1. ordered GaP0.8As0.2 in R3m, No. 160: GFN1-xTB (tight binding) (remark: without LO-TO splitting) highest zone-center phonon frequency 340 cm-1